| compound | symmetry | theory | remark | result |
|---|---|---|---|---|
| Fr2CaH4 | I4/mmm | r²SCAN | - | E_above_hull 0.0 meV/atom; density ρ 4.80 g/cm^3; ΔHf (incl. SOC) -0.407 eV per atom |
| C₁₄H₁₂N₆O₆Zn | P2₁/c, #14 | r2SCAN+rVV10 | - | E_above_hull 199 meV/atom; E_coh 5.07 eV per atom; density ρ 2.02 g/cm^3 |
| SnErTlCl₆ | P312, #149 | r2SCAN+rVV10 | 4f levels left out | E_above_hull 46 meV/atom; density ρ 4.09 g/cm^3; ΔHf (incl. SOC) -1.829 eV per atom |
| Cs₂Te₄O₉ | I4̄2d, #122 | r²SCAN | - | E_above_hull 0.0 meV/atom; E_coh 3.73 eV per atom; density ρ 5.08 g/cm^3; ΔHf (incl. SOC) -1.312 eV per atom |
| NpScBa₂Se₆ | P2₁/c, #14 | r2SCAN+rVV10 | - | E_above_hull 55 meV/atom; E_coh 4.90 eV per atom; density ρ 5.88 g/cm^3; ΔHf (incl. SOC) -1.928 eV per atom |
| C₇H₇BrO₂ | P2₁, #4 | r2SCAN+rVV10 | - | E_above_hull 265 meV/atom; E_coh 4.77 eV per atom; density ρ 1.95 g/cm^3 |
| PdHgTl₂Cl₆ | C2/m, #12 | r2SCAN+rVV10 | - | E_above_hull 21 meV/atom; E_coh 2.74 eV per atom; density ρ 5.60 g/cm^3; ΔHf (incl. SOC) -0.928 eV per atom |
| Ni₃(SeO₃)₃·H₂O | P1̄, #2 | r2SCAN+U | - | E_above_hull 0.0 meV/atom; density ρ 4.31 g/cm^3 |
| NpMnPb₂S₅ | Cmc2₁, #36 | r²SCAN | - | E_above_hull 28 meV/atom; E_coh 4.26 eV per atom; density ρ 6.45 g/cm^3; ΔHf (incl. SOC) -1.085 eV per atom |
| RhNaK₂Br₆ | P2₁/c, #14 | r2SCAN+rVV10 | - | E_above_hull 24 meV/atom; E_coh 3.12 eV per atom; density ρ 3.98 g/cm^3 |
| Pa₂O₂Cl₅ | Cmmm, #65 | r2SCAN+rVV10 | - | E_above_hull 17 meV/atom; E_coh 5.66 eV per atom; density ρ 4.56 g/cm^3; ΔHf (incl. SOC) -2.787 eV per atom |
| PuTm₂Rb₂S₆ | C2/m, #12 | r2SCAN+rVV10 | 4f levels left out | E_above_hull 18 meV/atom; density ρ 5.00 g/cm^3; net moment of the non-4f electrons 0.00 μB per formula unit |
| InCuRbBr₆ | P1, #1 | r2SCAN+U+rVV10 | - | E_above_hull 49 meV/atom; density ρ 4.26 g/cm^3 |
| NpPb₂CsO₆ | R3, #146 | r²SCAN | - | E_above_hull 119 meV/atom; E_coh 4.76 eV per atom; density ρ 7.18 g/cm^3; ΔHf (incl. SOC) -1.970 eV per atom |
| TaSmNaKO₅ | P4/nmm, #129 | r²SCAN | 4f levels left out | E_above_hull 0.0 meV/atom; density ρ 5.90 g/cm^3; ΔHf (incl. SOC) -2.977 eV per atom |
| Fe₉Ca₄O₁₇ | P1, #1 | r2SCAN+U | - | E_above_hull 13 meV/atom; density ρ 4.36 g/cm^3 |
| InMnO₃ | P2₁/m, #11 | r2SCAN+U | - | E_above_hull 66 meV/atom; density ρ 6.12 g/cm^3 |
| CaSrNa₂Cl₆ | R3, #146 | r2SCAN+rVV10 | - | E_above_hull 35 meV/atom; E_coh 3.98 eV per atom; density ρ 2.39 g/cm^3 |
| AgZrBr6 | C2/m | r2SCAN+rVV10 | - | E_above_hull 37 meV/atom; E_coh 3.32 eV per atom; density ρ 4.73 g/cm^3 |
| In₄MnMgS₈ | R3m, #160 | r²SCAN | - | E_above_hull 18 meV/atom; E_coh 3.68 eV per atom; density ρ 4.22 g/cm^3 |
| K2Se2O7 | C2/c | r²SCAN | - | E_above_hull 0.0 meV/atom; E_coh 3.63 eV per atom; density ρ 3.20 g/cm^3 |
| NbScCa₂O₆ | C2/m, #12 | r²SCAN | - | E_above_hull 23 meV/atom; E_coh 6.57 eV per atom; density ρ 4.23 g/cm^3 |
| TcCs₂Cl₄F₂ | C2/m, #12 | r2SCAN+rVV10 | - | E_above_hull 46 meV/atom; E_coh 3.82 eV per atom; density ρ 3.87 g/cm^3 |
| Mg2ICl3 | P-3m1 | r2SCAN+rVV10 | - | E_above_hull 25 meV/atom; E_coh 3.46 eV per atom; density ρ 3.01 g/cm^3; ΔHf (incl. SOC) -1.947 eV per atom |
| VInF₃ | C2/m, #12 | r2SCAN+U+rVV10 | - | E_above_hull 100 meV/atom; density ρ 4.46 g/cm^3 |
| Ca2CrO4 | Pna21 | r2SCAN+U | - | E_above_hull 28 meV/atom; density ρ 3.65 g/cm^3 |
| CoSrRbH₆ | F4̄3m, #216 | r²SCAN | - | E_above_hull 1 meV/atom; E_coh 2.78 eV per atom; density ρ 3.44 g/cm^3 |
| PdTl₂I₂Br₂ | Pmm2, #25 | r2SCAN+rVV10 | - | E_above_hull 57 meV/atom; E_coh 2.75 eV per atom; density ρ 6.06 g/cm^3; ΔHf (incl. SOC) -0.551 eV per atom |
| PtAcBr | P3̄m1, #164 | r2SCAN+rVV10 | - | E_above_hull 54 meV/atom; E_coh 5.46 eV per atom; density ρ 8.82 g/cm^3; ΔHf (incl. SOC) -1.622 eV per atom |
| LiPuF6 | R-3 | r2SCAN+U | - | E_above_hull 0.0 meV/atom; density ρ 5.50 g/cm^3 |
| C₁₁H₁₅Cl₂N₂O₃Re | P2₁, #4 | r2SCAN+rVV10 | - | E_above_hull 195 meV/atom; E_coh 4.72 eV per atom; density ρ 2.27 g/cm^3; ΔHf (incl. SOC) -0.350 eV per atom |
| Rb₂PoAt₆ | I4/m, #87 | r2SCAN+rVV10 | - | E_above_hull 0.0 meV/atom; density ρ 6.49 g/cm^3; ΔHf (incl. SOC) -0.670 eV per atom |